With r²SCAN, we obtain for Co₄Pd₄Pt₅ (I4/m) a magnetic moment of 0.92 μ_B/atom. With r²SCAN, we obtain for Ba₃YRh₂O₉ (P3̄m1) an elastic constant C11 of 257 GPa, an elastic constant C12 of 106 GPa, an elastic constant C13 of 101 GPa, an elastic constant C33 of 243 GPa, an elastic constant C44 of 76.4 GPa and an elastic constant C14 of 0.8 GPa. Calculations on TlAg2VS4 (I-42m) with r²SCAN yield a ΔE(VB1–VB2) of 0.65 eV. With r²SCAN, we obtain for GeB3 (Imma) a band center of the strongest IR absorption of 901 cm⁻¹, a maximum IR mode intensity of 220 km/mol, a sum of IR intensities of 537 km/mol and a highest polar LO phonon frequency of 1050 cm⁻¹. Calculations on FeTi₂NbO₈ (Amm2) with r2SCAN+U yield a mean atomic volume of 10.8 A^3/atom. With r2SCAN with HSE06 band edges, we obtain for a La vacancy in La₂Zr₂O₇ (lanthanum zirconate) (Fd3̄m) (at the defect's most favorable μ limit) an E_form at the VBM (q = +3) of 3.13 eV, an E_form at the VBM (q = +2) of 3.51 eV, an E_form at the VBM (q = 0) of 5.56 eV and an E_form at the VBM (q = -3) of 8.81 eV. With HSE06 + SOC, we obtain for the interface of GaAs₀.₃₇₅P₀.₆₂₅ with In₀.₁₈₇₅Ga₀.₈₁₂₅As, coherently strained to (001)-oriented GaAs an E_c(second layer) - E_c(first layer) of -0.407 eV, an E_v(first layer) - E_v(second layer) of -0.240 eV, a theoretical band gap E_g of the first layer of 1.68 eV and a theoretical band gap E_g of the second layer of 1.03 eV. Calculations on SrSb2 (P21/m) with r2SCAN+rVV10 yield a reflectance at a wavelength of 450 nm of 51 %, a reflectance at a wavelength of 550 nm of 47 %, a reflectance at a wavelength of 633 nm of 46 % and a reflectance at a wavelength of 650 nm of 46 %.